BaPd4Sn2 [I4/mcm] / PBEsol, harmonic / lowest non-acoustic phonon frequency at Γ using the PBEsol functional (negative values denote imaginary modes) 37 cm^-1 / ω_max(Γ) (PBEsol, no NAC) 194 cm^-1 / lowest phonon frequency at cell-doubling q-points (PBEsol, negative if imaginary) -32 cm^-1 / most negative phonon frequency (PBEsol, 0 if no imaginary modes) -32 cm^-1 / maximum phonon frequency (PBEsol) 205 cm^-1